DFT results

With r²SCAN, we obtain for the (101) surface of SrGa4 in I4/mmm (ending in half a plane of Sr over Ga) an outward relaxation of surface Sr atoms relative to the slab center of -0.32 Å.
With r²SCAN, we obtain for the (230) facet of TaLi3O4 in Pmn21 (terminated by LiO (out of TaLi3O4) over Li2TaO3 (out of TaLi3O4) and TaLi3O4) an outward relaxation of surface O atoms relative to the slab center of -0.02 Å and an outward relaxation of surface Li atoms relative to the slab center of -0.12 Å.
Calculations on the (103) facet of InBiS3 in Pnma (terminated by S over 3 S) with r2SCAN+rVV10 yield an outward relaxation of surface S atoms relative to the slab center of -0.05 Å.
With r²SCAN, we obtain for the (100) facet of IrTbSi in Pnma (terminated by half a layer of Tb over Ir, Si, Si, Ir, 2 Tb and Ir) an outward relaxation of surface Tb atoms relative to the slab center of -0.19 Å.